First-principles data

When Al(Ge) in BaGeOF₄ (Pbcm, orthorhombic) is calculated with r2SCAN with HSE06 band edges (remark: further charges may be stable), the zero phonon line (electron capture at charge 0) is 4.16 eV, the relaxation energy (electron capture at charge 0) is 1.55 eV, the mean phonon energy (electron capture at charge 0) is 56 meV, the lower bound on the Huang Rhys factor (electron capture at charge 0) is 27.7, the classical barrier to nonradiative capture (electron capture at charge 0) is 1.09 eV and the emission peak if radiative (electron capture at charge 0) is 2.60 eV.
We ran HSE06 on Cs₂₄Cr₇NbO₂₈ (P1, triclinic) and found that its calculated band gap is 2.5 eV.
We ran r2SCAN on MnPd₈ (I4/mmm, tetragonal) (↑↓↑↓ spin stacking of (110) planes) (remark: doubtful) and found that its energy relative to the ferromagnetic start is 52.20 meV per Mn atom.
When Rb8AuIn11 (R-3c) is calculated with DD-r2SCANH with r2SCAN's spin-orbit coupling, the calculated band gap is 1.1 eV.
We ran r2SCAN+rVV10 on AlAs(100) with a VRh₃(100) overlayer (remark: this method failed a lab check: work of separation) and found that its work of separation is 3.50 J/m².
We ran mBEEF on Au(Pd) in La₂Pd₂Pb (P4/mbm, tetragonal) (1 out of 12) and found that its density of states within about 0.4 eV of the Fermi level is 0.558 states/eV per atom.
When a (112̄0)-oriented ordered ZnS₀.₇₅Te₀.₂₅ surface (R3m, rhombohedral) (slab thickness = 3.9 Å) is calculated with PBEsol, the surface ionization energy is 5.9 eV.
We ran r2SCAN with HSE06 band edges on V(Hf) in rutile HfO₂ (remark: further charges may be stable) and found that its zero phonon line (electron capture at charge +1) is 4.32 eV, its relaxation energy (electron capture at charge +1) is 3.80 eV, its mean phonon energy (electron capture at charge +1) is 36 meV, its lower bound on the Huang Rhys factor (electron capture at charge +1) is 104.3 and its classical barrier to nonradiative capture (electron capture at charge +1) is 0.02 eV.
We ran r2SCAN on ZnAl₅S₈ (F4̄3m, cubic) and found that its states at the Fermi level is 0.17 per eV per atom.
When InAl₃BN₅ (Cm, monoclinic) is calculated with MACE-MPA-0 (machine-learned potential), the volume is 10 Å³ per atom.
When Au3TiTe4 (P-43m) is calculated with r2SCAN+rVV10, the field gradient Vzz (Ti) is 0.00 ×10²¹ V/m², the field gradient Vzz (Te) is -20.5 ×10²¹ V/m² and the field gradient's asymmetry (Te) is 0.00.
When Mn5GeB2 (I4/mcm) is calculated with r2SCAN, the mean Bader basin volume (Mn) is 10.4 Å³, the mean Bader basin volume (Ge) is 15.9 Å³ and the mean Bader basin volume (B) is 8.9 Å³.
When Zr₂Co₃Pt (R3̄m, rhombohedral) is calculated with r2SCAN, the mean interband ε2 from 800 to 2500 nm is 49.
We ran HSE06 on TlIrH2Cl8 (P-1) and found that its calculated band gap is 2.0 eV.
We ran r2SCAN on a (100)-oriented SnIrSe surface (P2₁, monoclinic) and found that its surface energy is 0.9 J/m².
When Ba₃Au₂Zn₂As₄ (P3̄m1, trigonal) (-1.5% uniaxial strain parallel to [11̄00]) is calculated with BEEF-vdW (remark: without LO-TO splitting), the highest zone-center phonon frequency is 187 cm⁻¹.
When Cu₂HPS₄ (P1, triclinic) is calculated with PBEsol, the mean electron effective mass is 0.48 electron masses.
We ran r2SCAN on Mg3IrIn3 (P63/mmc) and found that its plasma frequency is 4.62 eV, its rms Fermi velocity is 6.30 ×10⁵ m/s, its resistivity times mean free path is 16.4 ×10⁻¹⁶ Ω m², its lowest plasma frequency is 4.09 eV, its highest plasma frequency is 5.53 eV and its resistivity times mean free path along best axis is 12.8 ×10⁻¹⁶ Ω m².
When a (100)-oriented PrNi₂In surface (Pmma, orthorhombic) (PrNiIn termination above Ni and, on the other side, Ni termination above PrNiIn) is calculated with r2SCAN, the mean surface energy is 1.34 J/m² and the mean tensile surface stress averaged over directions is 1.0 N/m.
We ran HSE06 on Nᵢ in melt-quenched amorphous Sc₂O₃ (average over sites) (remark: this method missed its lab check; a learned potential made the glass) and found that its vertical level above valence band (charge -3 to -2) is 1.37 eV and its vertical level below conduction band (charge -3 to -2) is 4.10 eV.
When TiGe₂O₆ (P3̄1m, trigonal) is calculated with rigid-ion Morse (force field), the lowest optical phonon at the zone centre (negative if imaginary) is 176.8 cm⁻¹.
We ran r2SCAN+U on K₂Ba₂NpO₆ (C2/m, monoclinic) and found that its nearest neighbours (Np–O) is 2.07 Å, its nearest neighbours (Ba–O) is 2.63 Å and its nearest neighbours (K–O) is 2.71 Å.
We ran r2SCAN on YIn₅ (Cmmm, orthorhombic) and found that its volume is 25 Å³ per atom.
When SrCaMgSe3 (C2/c) is calculated with LDA, the hole mass (harmonic mean over directions) is 0.392 m_e.